TiRuPtAl (P4mm) | PBE | unit-cell volume 58.83 Å³ | number of formula units Z 1
CaAsP (Pna2_1) | PBEsol | unit-cell volume 331.0 Å³ | number of formula units Z 4
Y6SnGe2Se3 (C2/m) | r2SCAN+rVV10 | unit-cell volume (Z = 2) 613.2 Å³ | volume per atom 25.55 Å³
TiRhAs (F-43m) | r²SCAN | unit-cell volume 201.2 Å³ | number of atoms in the cell 12